Calculated properties

formula & symmetry & case & theory & remark & highest zone-center phonon frequency [cm-1] \\
\hline
BiSbSTeSe & Cm & -1% biaxial strain in the (100) plane & r2SCAN+D3(BJ) & without LO-TO splitting & 241 \\
Mg2HgGe & Fm-3m & - & DFT (r2SCAN) & without LO-TO splitting & 198 \\